Q: What does r²SCAN+U give for magnesium vanadium fluoride (MgVF5) (C2/c)?
A: The calculated band gap is 1.94 eV.

Task: estimate the HSE06 result for wurtzite boron phosphide (+1% equibiaxial strain in (10-10)).
Answer: calculated band gap 1.80 eV
In experiments on unstrained BP (zinc blende, F-43m), the band gap is 2.0 eV.

Task: estimate the an independent-particle absorption spectrum (r²SCAN, shifted to HSE06's gap) result for ordered CuSn0.5Si0.5S2 (P3_121) (gap: HSE06, wavelength: 589, thickness: 500).
Answer: calculated energy of the absorption threshold above the fundamental gap 0.44 eV, index of refraction at 589 nm 2.95 and birefringence at 589 nm 0.095

Q: What does r²SCAN+U shifted to the HSE06 gap give for lanthanum yttrium titanium oxide (LaY3Ti4O12) (Pm)?
A: The calculated onset energy in excess of the band gap Eg is 0.26 eV, the energy at which direct absorption first reaches 10 per micrometre is 2.49 eV, the coefficient of direct absorption for 589 nm light is 0.033 per μm and the ideal solar cell efficiency η (thickness L = 0.5 μm, direct absorption) is 14.6 %.

Q: What does r²SCAN+SOC give for calcium copper oxide (CaCu2O4) (I4_1/a) (remark: The undoped crystal's own electrons and holes change the coefficient by 10 μV/K or more up to 10¹⁸ per cm³ at 600 K and up to 10¹⁹ at 900 K, and the second set's often at heavier doping and lower temperature too. Those values, of which some even have their sign reversed, hang on the gap, and on giving electrons and holes the same relaxation time. r2SCAN usually makes a gap too narrow; The holes are so heavy that they may hop rather than move in bands, which the calculation assumes)?
A: The intrinsic carrier concentration ni at T = 600 K is 1e+17 cm^-3 and the intrinsic carrier concentration ni at T = 900 K is 4e+18 cm^-3.

Q: What does r2SCAN give for the La-Ir-Zn compound La6IrZn5 (Cmmm)?
A: The average Bader charge of La is 1.21 e, the average Bader charge of Ir is -2.09 e and the average Bader charge of Zn is -1.03 e.

Q: What does r²SCAN+rVV10 give for Cu2MgGeTe4 (I-42m)?
A: The mass per unit volume is 5.44 g/cc, the energy above the convex hull of competing phases is 31 meV atom⁻¹ and the E_coh is 3.33 eV per atom.

Q: What does r2SCAN give for the Hf-Au-Al compound HfAu3Al (Pm-3m)?
A: The interband part of Im ε(ω) at a photon energy of 0.5 eV is 92, the interband part of Im ε(ω) at a photon energy of 0.75 eV is 50, the interband part of Im ε(ω) at a photon energy of 1 eV is 47, the interband part of Im ε(ω) at a photon energy of 1.25 eV is 34, the interband part of Im ε(ω) at a photon energy of 1.5 eV is 18 and the interband part of Im ε(ω) at a photon energy of 2 eV is 9.9.